Simulation summary

r2SCAN+SOC run on orthorhombic In₂Te (Cmcm) finished: cell volume V (Z = 4) = 368.6 Å³
DFT (r2SCAN) run on orthorhombic BaAu₃Al (Immm) finished: cell volume V = 491.6 Å³, number of formula units Z = 4
RPBE run on ordered Hf₀.₅Zr₀.₅O₂ (Pban) finished: cell volume V = 141.0 Å³, number of atoms in the cell = 12
DFT (PBEsol) run on orthorhombic ZrNbFe₂AsP (Pmn2₁) finished: cell volume V (12 atoms) = 162.8 Å³